First-principles data

[r2SCAN] Ag2Au2SnSb in P4mm: length of lattice vector a = 4.174 angstrom, lattice parameter c = 7.064 angstrom, mass density = 11.47 g/cm^3, mean distance to the closest neighbouring atom = 2.813 angstrom, average distance between Ag and its 9 nearest neighbours = 2.951 angstrom, average distance between Au and its 9 nearest neighbours = 2.922 angstrom